Calculated properties

Within HSE06, Ba2CuAlF9 (P21, No. 4) is found to have an ion-clamped dielectric constant of 2.27, a refractive index n of 1.51, a birefringence of 0.014, a normal-incidence reflectance below the band gap of 0.041 and an electronic polarizability volume of 12.9 Å³ per formula unit.